First-principles data

Crystal & Space group & Method & Result \\
\hline
MgPd6Au5 & Immm & r2SCAN meta-GGA & ρλ along the worst axis 14.2 ×10⁻¹⁶ Ω m² \\
Zr3Pd2N & Cmmm & r2SCAN meta-GGA & ρλ along the worst axis 19.8 ×10⁻¹⁶ Ω m² \\
orthorhombic Sc$_5$Si$_2$Bi$_2$ & Cmce, #64 & r2SCAN meta-GGA & ρλ along the worst axis 95.6 ×10⁻¹⁶ Ω m² \\
Ba2CaPd3Bi4 & P-4m2 & r²SCAN+rVV10 & ρλ along the worst axis 83.4 ×10⁻¹⁶ Ω m² \\
monoclinic Ti$_2$Zn$_2$Al$_7$ & C2/m, #12 & r2SCAN meta-GGA & ρλ along the worst axis 36.1 ×10⁻¹⁶ Ω m² \\
SrLa4Al5 & P4/mmm & r2SCAN meta-GGA & ρλ along the worst axis 47.4 ×10⁻¹⁶ Ω m² \\
monoclinic YCoZn & C2/m, #12 & r2SCAN meta-GGA & ρλ along the worst axis 23.7 ×10⁻¹⁶ Ω m²; transport spin polarization 54 % \\
tetragonal NiTh$_5$Se$_4$ & I4/m, #87 & r²SCAN+rVV10 & ρλ along the worst axis 34.5 ×10⁻¹⁶ Ω m² \\
NiPdSe & Pnma & r2SCAN meta-GGA & ρλ along the worst axis 22.6 ×10⁻¹⁶ Ω m² \\
tetragonal Y$_5$Ru$_4$In & P4/mmm, #123 & r2SCAN meta-GGA & ρλ along the worst axis 15.7 ×10⁻¹⁶ Ω m² \\
orthorhombic V$_2$Co$_3$Ga$_3$ & Immm, #71 & r2SCAN meta-GGA & ρλ along the worst axis 143 ×10⁻¹⁶ Ω m² \\
monoclinic La$_3$B$_2$N$_3$ & P2/m, #10 & r2SCAN meta-GGA & ρλ along the worst axis 46.0 ×10⁻¹⁶ Ω m² \\
orthorhombic Sc$_5$RuAl$_2$ & Pbam, #55 & r2SCAN meta-GGA & ρλ along the worst axis 32.7 ×10⁻¹⁶ Ω m² \\
trigonal Ba$_2$Pd$_4$InGe & P$\bar{3}$m1, #164 & r2SCAN meta-GGA & ρλ along the worst axis 188 ×10⁻¹⁶ Ω m² \\
hexagonal Sc$_2$Ir$_3$Ga & P6$_3$/mmc, #194 & r2SCAN meta-GGA & ρλ along the worst axis 24.1 ×10⁻¹⁶ Ω m² \\
orthorhombic La$_2$PdIn$_3$ & Pmm2, #25 & r2SCAN meta-GGA & ρλ along the worst axis 65.3 ×10⁻¹⁶ Ω m² \\
ScFeGe & Pnma & r2SCAN meta-GGA & ρλ along the worst axis 27.2 ×10⁻¹⁶ Ω m² \\
La9In4 & I4/m & r2SCAN meta-GGA & ρλ along the worst axis 38.1 ×10⁻¹⁶ Ω m²; transport spin polarization -12 % \\
orthorhombic La$_3$Ni$_2$Zn$_2$Si$_4$ & Immm, #71 & r2SCAN meta-GGA & ρλ along the worst axis 33.7 ×10⁻¹⁶ Ω m² \\
YTiIr2Al & I-4m2 & r2SCAN meta-GGA & ρλ along the worst axis 19.5 ×10⁻¹⁶ Ω m² \\
monoclinic Ba$_2$Sn$_2$Ge & C2/m, #12 & r2SCAN meta-GGA & ρλ along the worst axis 138 ×10⁻¹⁶ Ω m² \\
Mg2PtAu4 & I4/mmm & r2SCAN meta-GGA & ρλ along the worst axis 54.0 ×10⁻¹⁶ Ω m² \\
hexagonal BaAuP & P6$_3$/mmc, #194 & r²SCAN+rVV10 & ρλ along the worst axis 305 ×10⁻¹⁶ Ω m² \\
rhombohedral Ca$_2$NiZn & R3m, #160 & r²SCAN+rVV10 & ρλ along the worst axis 15.9 ×10⁻¹⁶ Ω m² \\